First-principles data

formula; space group; method; result
MgCdSe2; P3m1; r2SCAN+rVV10 shifted to the HSE06 gap; "ordinary refractive index at 589 nm 2.43; n_c(589 nm) 2.42"
SrPbBr4; C2/m; r2SCAN+rVV10 shifted to the HSE06 gap; "refractive index at 589 nm normal to the bc plane 1.97; n_c(589 nm) 2.06; index of refraction along b at a wavelength of 589 nm 2.06"
Cs3NaZn2F8; P-3m1; r2SCAN shifted to the HSE06 gap; "ordinary refractive index at 589 nm 1.47; n_c(589 nm) 1.48"
RbPaCl6; R-3m; r2SCAN+rVV10 shifted to the HSE06 gap; "ordinary refractive index at 589 nm 1.81; n_c(589 nm) 1.83"
La2ThPN5; I4/mcm; r2SCAN shifted to the HSE06 gap; "ordinary refractive index at 589 nm 2.87; n_c(589 nm) 2.86"
Sr2MgHfS5; Cmc21; r2SCAN shifted to the HSE06 gap; "refractive index for 589 nm light polarised parallel to the a-axis 2.53; index of refraction along b at a wavelength of 589 nm 2.51; n_c(589 nm) 2.37"
NaBa2NpO6; C2/m; r2SCAN shifted to the HSE06 gap; "index of refraction along b at a wavelength of 589 nm 2.03; index of refraction at 589 nm along a principal axis tilted 51° from a 2.04; 589 nm refractive index for polarization 16° off the c-axis 2.05"
Ag2ZrSeS2; C2/m; r2SCAN shifted to the HSE06 gap; "index of refraction at 589 nm along a principal axis tilted 8° from a 3.09; index of refraction along b at a wavelength of 589 nm 3.55; refractive index (589 nm, nearly ⊥ ab plane) 3.69"
CsNaAgH3; P21/m; r2SCAN shifted to the HSE06 gap; "589 nm refractive index for polarization 44° off the c-axis 1.89; index of refraction at 589 nm along a principal axis tilted 19° from a 1.99; index of refraction along b at a wavelength of 589 nm 2.11"
C10H15N5O4; P21; r2SCAN+rVV10 shifted to the HSE06 gap; "index of refraction at 589 nm along a principal axis tilted 42° from a 1.56; index of refraction along b at a wavelength of 589 nm 1.80; 589 nm refractive index for polarization 35° off the c-axis 1.91"
LaCuO2; P63/mmc; r2SCAN shifted to the HSE06 gap; "ordinary refractive index at 589 nm 2.16; n_c(589 nm) 2.01"
PbCu2SiS4; P3221; r2SCAN shifted to the HSE06 gap; "ordinary refractive index at 589 nm 2.93; n_c(589 nm) 2.99"